Simulation summary

Ba2AgPtO6 (I4/m)
functional: r2SCAN
states at the Fermi level per eV per atom of its element (Ag 4d): 0.36
states at the Fermi level per eV per atom of its element (Ba 5d): 0.10
states at the Fermi level per eV per atom of its element (Pt 5d): 1.28
states at the Fermi level per eV per atom of its element (O 2p): 0.44

Cs2In2Br5 (Ima2)
functional: r²SCAN+rVV10
states at the Fermi level per eV per atom of its element (In 5s): 0.19
states at the Fermi level per eV per atom of its element (In 5p): 0.059
states at the Fermi level per eV per atom of its element (Br 4p): 0.052

YFe2In (Pmma)
functional: r2SCAN
states at the Fermi level per eV per atom of its element (Y 4d): 0.63
states at the Fermi level per eV per atom of its element (Fe 3d): 0.60
states at the Fermi level per eV per atom of its element (In 5s): 0.035
states at the Fermi level per eV per atom of its element (In 5p): 0.34

La2Pd3AuGa4 (P-4m2)
functional: r2SCAN
states at the Fermi level per eV per atom of its element (La 5d): 0.99
states at the Fermi level per eV per atom of its element (La 4f): 0.096
states at the Fermi level per eV per atom of its element (Pd 4d): 0.24
states at the Fermi level per eV per atom of its element (Au 5d): 0.13
states at the Fermi level per eV per atom of its element (Ga 4s): 0.050
states at the Fermi level per eV per atom of its element (Ga 4p): 0.66

CrNi9Ge2 (P4/mmm)
functional: r2SCAN
states at the Fermi level per eV per atom of its element (Cr 3d): 0.97
states at the Fermi level per eV per atom of its element (Ni 3d): 0.69
states at the Fermi level per eV per atom of its element (Ge 4s): 0.023
states at the Fermi level per eV per atom of its element (Ge 4p): 0.14

Mg4ZnSn (R-3m)
functional: r2SCAN
states at the Fermi level per eV per atom of its element (Zn 3d): 0.002
states at the Fermi level per eV per atom of its element (Sn 5s): 0.023
states at the Fermi level per eV per atom of its element (Sn 5p): 0.52

Sc6AsP2Te3 (C2/m)
functional: r2SCAN
states at the Fermi level per eV per atom of its element (Sc 3d): 0.80
states at the Fermi level per eV per atom of its element (As 4s): 0.004
states at the Fermi level per eV per atom of its element (As 4p): 0.066
states at the Fermi level per eV per atom of its element (P 3p): 0.046
states at the Fermi level per eV per atom of its element (Te 5s): 0.004
states at the Fermi level per eV per atom of its element (Te 5p): 0.081

TiW2Si6 (C222)
functional: r2SCAN
states at the Fermi level per eV per atom of its element (Ti 3d): 1.07
states at the Fermi level per eV per atom of its element (W 5d): 0.54
states at the Fermi level per eV per atom of its element (Si 3p): 0.082

ordered Y3BiTe0.5Se1.5 (C2/m)
functional: r²SCAN+rVV10
states at the Fermi level per eV per atom of its element (Y 4d): 0.58
states at the Fermi level per eV per atom of its element (Bi 6s): 0.004
states at the Fermi level per eV per atom of its element (Bi 6p): 0.12
states at the Fermi level per eV per atom of its element (Te 5s): 0.006
states at the Fermi level per eV per atom of its element (Te 5p): 0.063
states at the Fermi level per eV per atom of its element (Se 4p): 0.048

Sr5Sn2Bi2 (Cmce)
functional: r²SCAN+rVV10
states at the Fermi level per eV per atom of its element (Sr 4d): 0.087
states at the Fermi level per eV per atom of its element (Sn 5s): 0.001
states at the Fermi level per eV per atom of its element (Sn 5p): 0.21
states at the Fermi level per eV per atom of its element (Bi 6s): 0.001
states at the Fermi level per eV per atom of its element (Bi 6p): 0.32

CrMn4Rh10Ga5 (R-3m)
functional: r2SCAN
states at the Fermi level per eV per atom of its element (Cr 3d): 0.92
states at the Fermi level per eV per atom of its element (Mn 3d): 0.17
states at the Fermi level per eV per atom of its element (Rh 4d): 0.31
states at the Fermi level per eV per atom of its element (Ga 4s): 0.017
states at the Fermi level per eV per atom of its element (Ga 4p): 0.10

Pt2Ge3 (P2_1/m)
functional: r2SCAN
states at the Fermi level per eV per atom of its element (Pt 5d): 0.19
states at the Fermi level per eV per atom of its element (Ge 4s): 0.049
states at the Fermi level per eV per atom of its element (Ge 4p): 0.33

LaTcRhSi2 (I-4m2)
functional: r2SCAN
states at the Fermi level per eV per atom of its element (La 5d): 0.58
states at the Fermi level per eV per atom of its element (La 4f): 0.070
states at the Fermi level per eV per atom of its element (Tc 4d): 0.82
states at the Fermi level per eV per atom of its element (Rh 4d): 0.20
states at the Fermi level per eV per atom of its element (Si 3p): 0.19

Zr4Al11Si (Pmmm)
functional: r2SCAN
states at the Fermi level per eV per atom of its element (Zr 4d): 0.60
states at the Fermi level per eV per atom of its element (Al 3p): 0.12
states at the Fermi level per eV per atom of its element (Si 3p): 0.23

Th2CoC (Cmcm)
functional: r2SCAN
states at the Fermi level per eV per atom of its element (Th 6d): 0.49
states at the Fermi level per eV per atom of its element (Th 5f): 0.14
states at the Fermi level per eV per atom of its element (Co 3d): 0.66
states at the Fermi level per eV per atom of its element (C 2p): 0.12

YIrAsO (P4/nmm)
functional: r2SCAN
states at the Fermi level per eV per atom of its element (Y 4d): 0.15
states at the Fermi level per eV per atom of its element (Ir 5d): 0.32
states at the Fermi level per eV per atom of its element (As 4s): 0.006
states at the Fermi level per eV per atom of its element (As 4p): 0.32
states at the Fermi level per eV per atom of its element (O 2p): 0.039

LaPd3Al2 (P6/mmm)
functional: r2SCAN
states at the Fermi level per eV per atom of its element (La 5d): 0.92
states at the Fermi level per eV per atom of its element (La 4f): 0.077
states at the Fermi level per eV per atom of its element (Pd 4d): 0.21
states at the Fermi level per eV per atom of its element (Al 3p): 0.33

LaRh5As2 (Immm)
functional: r2SCAN
states at the Fermi level per eV per atom of its element (La 5d): 0.49
states at the Fermi level per eV per atom of its element (La 4f): 0.054
states at the Fermi level per eV per atom of its element (Rh 4d): 0.61
states at the Fermi level per eV per atom of its element (As 4s): 0.030
states at the Fermi level per eV per atom of its element (As 4p): 0.21

Ca4Mg3Ga (P4/mmm)
functional: r2SCAN
states at the Fermi level per eV per atom of its element (Ca 3d): 0.63
states at the Fermi level per eV per atom of its element (Ga 4s): 0.039
states at the Fermi level per eV per atom of its element (Ga 4p): 0.55

Ta2Pd3Pt4 (C2/m)
functional: r2SCAN
states at the Fermi level per eV per atom of its element (Ta 5d): 0.70
states at the Fermi level per eV per atom of its element (Pd 4d): 0.28
states at the Fermi level per eV per atom of its element (Pt 5d): 0.31

ordered Ba0.5Ca0.5PdP (P-3m1)
functional: r2SCAN
states at the Fermi level per eV per atom of its element (Ba 5d): 0.25
states at the Fermi level per eV per atom of its element (Ca 3d): 0.25
states at the Fermi level per eV per atom of its element (Pd 4d): 0.52
states at the Fermi level per eV per atom of its element (P 3p): 0.85

Hf2Cu2Ga3 (Cmcm)
functional: r2SCAN
states at the Fermi level per eV per atom of its element (Hf 5d): 0.40
states at the Fermi level per eV per atom of its element (Cu 3d): 0.084
states at the Fermi level per eV per atom of its element (Ga 4s): 0.015
states at the Fermi level per eV per atom of its element (Ga 4p): 0.15

LaCdTl (P6_3/mmc)
functional: r2SCAN
states at the Fermi level per eV per atom of its element (La 5d): 0.81
states at the Fermi level per eV per atom of its element (La 4f): 0.075
states at the Fermi level per eV per atom of its element (Cd 4d): 0.014
states at the Fermi level per eV per atom of its element (Tl 6s): 0.010
states at the Fermi level per eV per atom of its element (Tl 6p): 0.44

Y2Ni5Si4 (Fmmm)
functional: r2SCAN
states at the Fermi level per eV per atom of its element (Y 4d): 0.74
states at the Fermi level per eV per atom of its element (Ni 3d): 0.67
states at the Fermi level per eV per atom of its element (Si 3p): 0.34